{"formula": "Cr4MnAl", "sg": "P4/mmm, tetragonal", "xc": "r2SCAN meta-GGA", "total spin moment [μB per formula unit]": 3.95}
{"formula": "MnCoPdAu6", "sg": "Cm", "xc": "DFT (PBEsol)", "remark": "another spin order may be lower", "net moment [μB/formula unit]": 6.16}
{"formula": "KNiRhCl6", "sg": "P-31m, trigonal", "xc": "rev-vdW-DF2", "remark": "another spin order may be lower", "net magnetic moment per f.u. [μ_B]": 2.00}
{"formula": "Y2CoAg", "sg": "Fm-3m, cubic", "xc": "DFT (PBE)", "net magnetic moment [μB/formula unit]": 0.33}
{"formula": "Sc6CoTe2", "sg": "P-62m, hexagonal", "xc": "r2SCAN meta-GGA", "magnetic moment per formula unit [μB]": 0.00}
{"formula": "MgCr2O6", "sg": "Amm2, orthorhombic", "xc": "r2SCAN+U", "magnetic moment [μB per formula unit]": 2.00}
{"formula": "LiOs2P2", "sg": "I4/mmm, tetragonal", "xc": "r2SCAN meta-GGA", "net moment per formula unit [μB]": 0.00}
{"formula": "MgZnP4", "sg": "P21/c", "xc": "r2SCAN meta-GGA", "magnetic moment [μB per formula unit]": 0.00}